Simulation summary

With r2SCAN+rVV10 with HSE06 band edges, we obtain for the Bi self-interstitial in Ba4Bi2O (I4mm, no. 107) (remark: further charges may be stable) a transition level below conduction band (+3/+1) of 0.93 eV, a transition level above valence band (0/-1) of 0.42 eV and a transition level below conduction band (0/-1) of 0.65 eV.

With r2SCAN with HSE06 band edges, we obtain for the N self-interstitial in MgSnN2 (magnesium tin nitride) (I-42d, no. 122) a transition level below conduction band (+2/+1) of 1.59 eV, a transition level above valence band (+1/0) of 1.83 eV and a transition level below conduction band (+1/0) of 0.35 eV.

With r2SCAN with HSE06 band edges, we obtain for Co replacing Li in alpha-lithium orthoborate (at (0.01, 0.23, 0.48) on a 4e lattice site) a transition level below conduction band (+2/+1) of 6.55 eV, a transition level above valence band (+1/0) of 3.74 eV, a transition level below conduction band (+1/0) of 3.53 eV, a transition level above valence band (0/-1) of 5.57 eV and a transition level below conduction band (0/-1) of 1.70 eV.

Calculations on S replacing O in Bi2O3 (bismuth oxide) (P21/c, no. 14) (at (0.07, 0.13, 0.82) on a 4e lattice site) with r2SCAN with HSE06 band edges (remark: further charges may be stable) yield a transition level below conduction band (+4/+3) of 3.29 eV, a transition level above valence band (+3/+2) of 0.81 eV, a transition level below conduction band (+3/+2) of 2.53 eV, a transition level above valence band (+2/0) of 0.89 eV and a transition level below conduction band (+2/0) of 2.45 eV.

Calculations on Mn replacing Mg in MgNH (magnesium imide) (P6/m, no. 175) (6j site at (0.07, 0.43, 0)) with r2SCAN with HSE06 band edges yield a transition level below conduction band (+2/+1) of 3.00 eV, a transition level above valence band (+1/0) of 1.48 eV and a transition level below conduction band (+1/0) of 2.03 eV.

With r2SCAN with HSE06 band edges, we obtain for Fe on Al's site in Al17O21N3 (P1) (site 1a at 0.0 1.0 0.51) a transition level below conduction band (+1/0) of 5.37 eV, a transition level above valence band (0/-1) of 2.68 eV, a transition level below conduction band (0/-1) of 3.19 eV and a transition level above valence band (-1/-2) of 5.56 eV.

Calculations on Nb replacing Th in ThOSe (thorium oxyselenide) (P4/nmm, no. 129) with r2SCAN with HSE06 band edges yield a transition level below conduction band (+1/0) of 1.05 eV and a transition level above valence band (0/-1) of 1.25 eV.

With r2SCAN with HSE06 band edges, we obtain for Ru replacing Ti in rhombohedral barium titanate (R3m, no. 160) (remark: further charges may be stable) a transition level below conduction band (+4/+3) of 3.50 eV, a transition level below conduction band (+3/+2) of 3.27 eV, a transition level above valence band (+2/+1) of 0.89 eV and a transition level below conduction band (+2/+1) of 3.07 eV.

With r2SCAN with HSE06 band edges, we obtain for N replacing O in calcium metagermanate wollastonite (P-1, no. 2) (atomic position 2i: 0.26, 0.32, 0.27) a transition level below conduction band (+3/+2) of 5.07 eV, a transition level above valence band (0/-1) of 2.82 eV and a transition level below conduction band (0/-1) of 2.60 eV.

With r2SCAN+rVV10 with HSE06 band edges, we obtain for In replacing Cd in HgCd3Te4 (P-4m2, no. 115) (2f site at (0.5, 0.5, 0.25)) a transition level below conduction band (+1/0) of 0.01 eV.

With r2SCAN with HSE06 band edges, we obtain for F replacing O in La3ONS2 (C2/m, no. 12) (remark: further charges may be stable) a transition level below conduction band (+1/0) of 0.04 eV.

Calculations on Cr replacing Ti in TiGeO4 (P21/c, no. 14) with r2SCAN with HSE06 band edges yield a transition level below conduction band (+2/+1) of 3.21 eV, a transition level above valence band (+1/0) of 0.92 eV, a transition level below conduction band (+1/0) of 2.30 eV, a transition level above valence band (0/-1) of 1.55 eV and a transition level below conduction band (0/-1) of 1.67 eV.

Calculations on vanadium replacing Pb in palmierite (potassium lead sulfate) with DD-RSH-CAM yield a transition level below conduction band (+2/+1) of 7.25 eV, a transition level above valence band (+1/0) of 3.56 eV, a transition level below conduction band (+1/0) of 4.55 eV, a transition level above valence band (0/-1) of 7.14 eV and a transition level below conduction band (0/-1) of 0.97 eV.

With r2SCAN with HSE06 band edges, we obtain for Co replacing Sc in double perovskite Sr2ScSbO6 (P21/c, no. 14) (remark: further charges may be stable) a transition level below conduction band (+4/+2) of 5.64 eV, a transition level below conduction band (+2/+1) of 5.14 eV, a transition level above valence band (+1/0) of 1.05 eV and a transition level below conduction band (+1/0) of 4.66 eV.

Calculations on an interstitial Cu atom in monoclinic hafnium oxide with r2SCAN with HSE06 band edges (remark: further charges may be stable) yield a transition level below conduction band (+3/+2) of 4.78 eV, a transition level above valence band (+2/+1) of 2.29 eV, a transition level below conduction band (+2/+1) of 3.40 eV, a transition level above valence band (+1/-1) of 4.67 eV and a transition level below conduction band (+1/-1) of 1.02 eV.

Calculations on Al replacing Zn in CdZn3Se4 (Amm2, no. 38) (at (0.5, 0.25, 0.25) on a 4e lattice site) with r2SCAN+rVV10 with HSE06 band edges yield a transition level below conduction band (+1/0) of 0.02 eV.